First-principles data

Formula & Symmetry & Functional & Remark & Result \\
\hline
ScIn3GaN5 & R3m & PBEsol & - & volume of the conventional unit cell (hexagonal axes) 431.6 Å³; number of formula units Z 3 \\
L21-TiNi2Al & - & rev-vdW-DF2 & - & volume of the conventional unit cell (Z = 4) 201.5 Å³ \\
Ge5S3Te2 & R-3m & PBEsol & - & volume of the conventional unit cell (hexagonal axes) 646.6 Å³; number of formula units Z 3 \\
TiSi2O6 & C222 & SevenNet-l3i5 (machine-learned potential) & - & volume of the conventional unit cell (Z = 2) 288.3 Å³ \\
AcBi2O4I & P4/mmm & r²SCAN+D4 & - & volume of the conventional unit cell (Z = 1) 160.2 Å³; volume per atom 20.03 Å³ \\
In4As3Bi & P-43m & GFN1-xTB (tight binding) & - & volume of the conventional unit cell 250.9 Å³; number of formula units Z 1 \\
B3 aluminum phosphide & - & MACE-MPA-0 (machine-learned potential) & - & volume of the conventional unit cell 165.4 Å³; number of atoms in the cell 8; volume per atom 20.68 Å³ \\
Y6Sc7Te8Se6 & R-3 & r2SCAN & - & volume of the conventional unit cell (hexagonal axes, 81 atoms) 2115 Å³; volume per atom 26.11 Å³ \\
Pd2CoSn4 & C2/m & PBEsol & - & volume of the conventional unit cell 271.3 Å³; number of atoms in the cell 14 \\
Co3Al & Fm-3m & EAM (force field) & - & volume of the conventional unit cell 173.0 Å³; number of atoms in the cell 16; volume per atom 10.81 Å³ \\
Al4TeSeS2 & Pm & PBEsol & - & volume of the conventional unit cell 206.8 Å³; number of atoms in the cell 8 \\
3R-molybdenum disulfide & - & optB88-vdW & - & volume of the conventional unit cell (hexagonal axes, 9 atoms) 165.8 Å³; volume per atom 18.42 Å³ \\
TiNiRu5 & P4/mmm & HSE06 & - & volume of the conventional unit cell 97.93 Å³; number of formula units Z 1 \\
PaVO5 & C2/c & r²SCAN+U & - & volume of the conventional unit cell 477.4 Å³; number of atoms in the cell 28 \\
LaZrCu2Sb2 & P-3m1 & BEEF-vdW & - & volume of the conventional unit cell (6 atoms) 133.3 Å³; volume per atom 22.22 Å³ \\
ZrSeS & P-4m2 & GFN1-xTB (tight binding) & - & volume of the conventional unit cell 609.3 Å³; number of atoms in the cell 24 \\
RuMoCN & P3m1 & r2SCAN & - & volume of the conventional unit cell 80.70 Å³; number of atoms in the cell 8 \\
zinc-blende tantalum carbide & - & PBEsol & - & volume of the conventional unit cell (8 atoms) 110.2 Å³; volume per atom 13.78 Å³ \\
Nb5Mn & Cmmm & PBEsol & - & volume of the conventional unit cell (Z = 2) 195.2 Å³; volume per atom 16.27 Å³ \\
BaCoNiAs2 & I-4m2 & r2SCAN & - & volume of the conventional unit cell (10 atoms) 199.4 Å³ \\
MnAl2O4 spinel & Fd-3m & rigid-ion Morse (force field) & not the ground state & volume of the conventional unit cell 547.7 Å³; number of atoms in the cell 56; volume per atom 9.780 Å³ \\
Tb2ThC2F2 & R-3m & r2SCAN & - & volume of the conventional unit cell (hexagonal axes) 342.5 Å³; number of formula units Z 3; volume per atom 16.31 Å³ \\
NbVO5 & Pnma & r2SCAN & - & volume of the conventional unit cell 461.7 Å³; number of atoms in the cell 28 \\
Ba2CoAu & R3m & PBEsol & - & volume of the conventional unit cell (hexagonal axes, Z = 3) 414.8 Å³ \\